Simulation summary

formula	space group	system	method	remark	result	measured
Hf2MoPd	P4/mmm	-	r2SCAN meta-GGA	-	average QTAIM atomic volume of Hf 14.6 Å^3; average QTAIM atomic volume of Mo 21.1 Å^3; average QTAIM atomic volume of Pd 22.0 Å^3	-
monoclinic PdNiCa<sub>3</sub>	P2<sub>1</sub>/m, monoclinic	-	r2SCAN meta-GGA	-	imaginary part of the dielectric constant due to interband transitions at 3 eV 6.5; imaginary part of the dielectric constant due to interband transitions at 5 eV 3.8	-
orthorhombic MoGdC<sub>2</sub>	Pnma, orthorhombic	-	r2SCAN meta-GGA	-	number of electrons in occupied 5d states per Gd atom 2.1; number of electrons in occupied 4f states per Gd atom 7.1; E<sub>F</sub>-referenced center of mass of the occupied Gd 4f partial DOS -4.27 eV; number of electrons in occupied 4d states per Mo atom 4.8; number of electrons in occupied 2p states per C atom 3.1; E<sub>F</sub>-referenced center of mass of the occupied C 2p partial DOS -3.32 eV	-
triclinic FeMn<sub>3</sub>S<sub>6</sub>	P1, triclinic	-	r²SCAN+rVV10	-	bulk modulus B<sub>0</sub> 35 GPa	-
monoclinic HgNO<sub>2</sub> (mercurous nitrite)	P2<sub>1</sub>/c, monoclinic	pressure: 3 GPa	PET-MAD-S 1.6+D3(BJ) (machine-learned potential)	-	frequency of the lowest Γ-point optical mode (negative values denote imaginary frequencies) 28.77 cm⁻¹	-
orthorhombic CdPt<sub>3</sub>	Cmmm, orthorhombic	-	r2SCAN meta-GGA	-	density of states at the Fermi level with spin-orbit coupling 0.75 per eV per atom	-
orthorhombic Ga<sub>4</sub>NiMn<sub>3</sub>Lu<sub>2</sub>	C222, orthorhombic	-	r2SCAN meta-GGA	not the ground state; doubtful	average volume per atom 17.3 Å³/atom	-
alpha-Sn	Fd-3m	-	r²SCAN+D3	-	aggregate shear modulus 26.1 GPa; Young's modulus of a randomly oriented polycrystal 65.6 GPa; orientation-averaged Poisson's ratio 0.254; C<sub>11</sub> 68.5 GPa; C<sub>12</sub> 32.4 GPa; C<sub>13</sub> 32.4 GPa	C11 = 69 GPa (gray tin, 300 K), C12 = 29.3 GPa (gray tin); Sn (I41/amd): Young's modulus = 54.3 GPa (polycrystal, 291 K, cast, static or longitudinal vibrations); Sn (beta (white tin), I41/amd): Poisson's ratio = 0.33; Sn (β (tetragonal), I41/amd): shear modulus = 20.6 GPa
monoclinic C<sub>11</sub>H<sub>18</sub>N<sub>4</sub>S<sub>3</sub>	P2<sub>1</sub>, monoclinic	-	r²SCAN+rVV10	-	electron effective mass 3.50 mₑ	-
tetragonal PdBaSi<sub>3</sub>	I4mm, tetragonal	-	r2SCAN meta-GGA	-	plasma energy ħω_p along a 5.6 eV; ω<sub>p</sub> (E ∥ c) 3.6 eV	-
Fm-3m Au(111) on Fm-3m Ir2P(111)	-	-	r²SCAN+rVV10	-	work of separation 2.68 J/m^2; shortest interatomic distance across the interface 2.58 angstrom; work function of Au minus that of Ir<sub>2</sub>P 0.17 eV	-
rhombohedral CdSiCl<sub>6</sub>	R-3, rhombohedral	-	GGA-PBEsol	doubtful	hole eff. mass (directional harmonic avg.) 1.743 mₑ	-
monoclinic C<sub>28</sub>H<sub>22</sub>O<sub>2</sub>S<sub>4</sub>	P2<sub>1</sub>/c, monoclinic	pressure: 3 GPa	DD-r²SCANH	-	calculated smallest direct gap 2.089 eV	-
monoclinic Ru<sub>2</sub>La<sub>4</sub>Ca	P2<sub>1</sub>/m, monoclinic	-	r2SCAN meta-GGA	-	number of electrons in occupied 5d states per La atom 2.2; E<sub>F</sub>-referenced center of mass of the occupied La 5d partial DOS -1.83 eV; number of electrons in occupied 4f states per La atom 0.2; E<sub>F</sub>-referenced center of mass of the occupied La 4f partial DOS -1.94 eV; number of electrons in occupied 4d states per Ru atom 7.4; E<sub>F</sub>-referenced center of mass of the occupied Ru 4d partial DOS -2.31 eV	-
Cs2AgGdCl6	Fm-3m	-	r²SCAN + SOC	-	spin-only magnetisation 0.27 T	-
TiNb	Fd-3m	-	PET-OMAD-S (machine-learned potential)	-	average volume per atom 16.9 Å³/atom	-
tetragonal ZnNi<sub>5</sub>Mg<sub>2</sub>B<sub>2</sub>	P4/mbm, tetragonal	-	r2SCAN meta-GGA	-	imaginary part of the dielectric constant due to interband transitions at 3 eV 7.6; imaginary part of the dielectric constant due to interband transitions at 5 eV 8.3	-
orthorhombic H<sub>3</sub>OFeAs<sub>2</sub>F<sub>13</sub>	Pnma, orthorhombic	-	r²SCAN+U+rVV10 shifted to the HSE06 gap	-	absorption threshold for vertical transitions at α = 1 μm⁻¹ 5.67 eV; calculated absorption onset relative to the band gap 2.37 eV; absorption threshold for vertical transitions at α = 10 μm⁻¹ 7.63 eV; α<sub>dir</sub>(589 nm) 0.00 per μm; ideal solar conversion efficiency of a 0.5 micron thick PV cell without phonon-assisted absorption 0.1 %	-
DyScP2	R-3m	-	r2SCAN meta-GGA	-	formation energy -1.77 eV/atom	-
tetragonal potassium manganese trifluoride	I4/mcm, tetragonal	uniaxial strain ε = +1.5% along [001]	HSE06 hybrid DFT	not the ground state	magnetization M 1.00 Bohr magnetons per atom	-
SrN	C2/m	-	r2SCAN meta-GGA	-	electron DOS mass m<sub>de</sub> 2.3 mₑ; conduction-band effective DOS at 300 K 8.8e+19 per cm³; energy offset of the next same-spin conduction band 0.60 eV; effective mass (holes) 2.4 mₑ; valence band DOS mass 3.7 mₑ; valence-band effective DOS at 300 K 1.8e+20 per cm³	-
orthorhombic TlRu<sub>2</sub>Th<sub>2</sub>	Cmmm, orthorhombic	-	r2SCAN meta-GGA	-	spectral reflectance R(λ) at 450 nm 53 %; spectral reflectance R(λ) at 550 nm 52 %; spectral reflectance R(λ) at 633 nm 51 %; spectral reflectance R(λ) at 650 nm 52 %	-
Ba2Zn2Sn	Cmmm	-	r2SCAN meta-GGA	-	Re(ε) at 633 nm -1.4; ε<sub>2</sub> at 633 nm 9.8	-
orthorhombic Fe<sub>3</sub>TlF<sub>9</sub>	Amm2, orthorhombic	-	r²SCAN+U	-	number of electrons in occupied 6s states per Tl atom 1.9; VBM-referenced center of mass of the occupied Tl 6s partial DOS -4.33 eV; number of electrons in occupied 6p states per Tl atom 0.4; VBM-referenced center of mass of the occupied Tl 6p partial DOS -5.18 eV; number of electrons in occupied 3d states per Fe atom 5.7; VBM-referenced center of mass of the occupied Fe 3d partial DOS -6.46 eV	-
elpasolite CeLiCs<sub>2</sub>Cl<sub>6</sub>	-	-	r²SCAN+U shifted to the HSE06 gap	-	absorption threshold for vertical transitions at α = 10 μm⁻¹ 7.84 eV; α<sub>dir</sub>(589 nm) 0.00 per μm; ideal solar conversion efficiency of a 0.5 micron thick PV cell without phonon-assisted absorption 0.0 %	-
orthorhombic Cu<sub>3</sub>W	Pbcm, orthorhombic	-	r2SCAN meta-GGA	-	mass density 12.19 g/cm^3; E<sub>hull</sub> (compound itself excluded from the hull) 72 meV atom⁻¹; E<sub>coh</sub> 4.84 eV/atom; total density of states (TDOS) at E<sub>F</sub> 0.36 per eV per atom	-
Sc2TiO5	Cmc21	-	HSE06 hybrid DFT	-	average volume per atom 12.4 Å³/atom	-
monoclinic ZrAsO<sub>4</sub>	Cm, monoclinic	-	r2SCAN meta-GGA	signs depend on the cell's orientation	r<sub>51</sub> -0.65 pm/V; r<sub>42</sub> 0.54 pm/V; r<sub>23</sub> -0.26 pm/V; r<sub>21</sub> 0.19 pm/V	-
monoclinic U<sub>2</sub>CeTl<sub>2</sub>Se<sub>6</sub>	C2/m, monoclinic	-	r²SCAN+rVV10	-	J<sub>s</sub> 0.20 T; spin polarisation at the Fermi level 100 %	-
monoclinic MoBi<sub>6</sub>O<sub>12</sub>	P2<sub>1</sub>, monoclinic	-	r²SCANh	-	calculated band-gap energy 3.37 eV	-
Zr3WN6	Ia-3	-	HSE06 hybrid DFT	-	calculated smallest valence-to-conduction band separation at the same k-point 1.86 eV	-
monoclinic TiLiKN<sub>2</sub>	C2/m, monoclinic	-	r2SCAN meta-GGA	-	hull distance 29 meV atom⁻¹; E<sub>coh</sub> 4.39 eV/atom; mass density 2.78 g/cm^3	-